Simulation summary

formula	space group	theory	result
orthorhombic ZnPtSr2	#38	DFT (r2SCAN)	Sr 4d partial density of states at the Fermi level per eV per Sr atom 0.57; Pt 5d partial density of states at the Fermi level per eV per Pt atom 0.13; Zn 3d partial density of states at the Fermi level per eV per Zn atom 0.007
monoclinic GaIrBa6	#6	DFT (r2SCAN)	Ba 5d partial density of states at the Fermi level per eV per Ba atom 0.71; Ir 5d partial density of states at the Fermi level per eV per Ir atom 0.32; Ga 4s partial density of states at the Fermi level per eV per Ga atom 0.030; Ga 4p partial density of states at the Fermi level per eV per Ga atom 0.40